Computed values

crystal; symmetry; functional; result
Ti3Zn2Al; P4/mmm; HSEsol; unit-cell volume (Z = 1) 90.85 Å³
CrSe2; P-3m1; rev-vdW-DF2; "cell volume V (Z = 1) 59.35 Å³; volume per atom 19.78 Å³"
Ag6CdGa; P4/mmm; r²SCAN; "cell volume 139.5 Å³; number of atoms in the cell 8"
Ca23PdZr4O32; Cmmm; r²SCAN0; "volume of the unit cell 1710 Å³; number of atoms in the cell 120; volume per atom 14.25 Å³"
Rh2In2Sn; P4/mbm; r²SCAN; unit cell volume (10 atoms) 186.7 Å³
Nb2SbAu9; P-3m1; r²SCAN; "cell volume V 221.9 Å³; number of formula units Z 1"
SiAs4Se8; F-43m; HSE06+D3; unit cell volume (52 atoms) 1240 Å³
In3GaN2Sb2; Cm; PBEsol; "cell volume 351.5 Å³; number of formula units Z 2"
PtCu3Zn6; P21/m; r²SCAN; "unit-cell volume (20 atoms) 263.2 Å³; volume per atom 13.16 Å³"
La2InGa; P4/mmm; rev-vdW-DF2; "unit-cell volume 113.0 Å³; number of formula units Z 1"
FeNbO2F4; C2/c; r²SCAN+U+rVV10; "conventional cell volume 835.2 Å³; number of atoms in the cell 64"
LiCoN; Pnma; r²SCAN; "volume of the unit cell (12 atoms) 120.8 Å³; volume per atom 10.07 Å³"